Pb$_3$Sn$_3$S$_4$TeSe in Cm was studied in PET-OMAD-S (machine-learned potential), where its unit cell volume (48 atoms) equals 1262 Å³ and its volume per atom equals 26.29 Å³. α-tin monoxide in P4/nmm was studied in rVV10, where its unit-cell volume equals 74.87 Å³, its number of formula units Z equals 2 and its volume per atom equals 18.72 Å³. Within PET-OMat-S (machine-learned potential), Co$_3$NiB$_2$ in Fmm2 is found to have a unit-cell volume (24 atoms) of 207.9 Å³. wurtzite cadmium sulfide was studied in r2SCAN+D4, where its unit cell volume (4 atoms) equals 100.4 Å³. V4WC4N in R-3m was studied in PET-MAD-S 1.6 (machine-learned potential), where its unit cell volume (hexagonal axes) equals 276.1 Å³ and its number of formula units Z equals 3. Within MEAM (force field), L10 NiFe in P4/mmm is found to have a unit cell volume (Z = 1) of 23.02 Å³ and a volume per atom of 11.51 Å³. H$_2$Si$_2$C$_2$O in P$\bar{3}$m1 was studied in r2SCAN+rVV10, where its unit cell volume equals 67.06 Å³ and its number of formula units Z equals 1. Sc$_8$CoIr in P$\bar{1}$ was studied in DFT-HSE06, where its volume of the unit cell equals 213.5 Å³ and its number of formula units Z equals 1. Within DFT-PBEsol, Sc$_3$Ru$_2$Al in P4/mmm is found to have a cell volume (6 atoms) of 101.8 Å³. LiYS$_2$ in Pnma was studied in DFT-r2SCAN, where its cell volume equals 328.5 Å³ and its number of atoms in the cell equals 16. ScTlSSe in P$\bar{6}$m2 was studied in optB88-vdW, where its unit cell volume (Z = 2) equals 198.7 Å³ and its volume per atom equals 24.84 Å³. Within DFT-r2SCAN, Zr$_4$SnB$_2$N$_2$ in R3m is found to have a unit cell volume (hexagonal axes, 27 atoms) of 370.7 Å³. Ti$_2$IrO$_6$ in Pmma was studied in DFT-r2SCAN, where its unit cell volume (36 atoms) equals 378.0 Å³. ZrPtPb in F-43m was studied in DFT-PBE, where its volume of the unit cell equals 275.4 Å³ and its number of atoms in the cell equals 12. Within DFT-r2SCAN, YSbS$_3$ in P2$_1$/m is found to have a conventional cell volume (Z = 2) of 233.4 Å³. W$_2$CrS$_6$O$_3$ in Cmmm was studied in PET-OMat-S (machine-learned potential) (remark: doubtful: it relaxed to a cell whose proportions differ from the given one's by over 8%), where its cell volume V (24 atoms) equals 602.7 Å³ and its volume per atom equals 25.11 Å³.